Computed values

crystal & space group & method & cell volume [Å³] & number of formula units Z \\
\hline
tetragonal disodium disilicate & I4$_1$/a, #88 & PBEsol & 1065 & 8 \\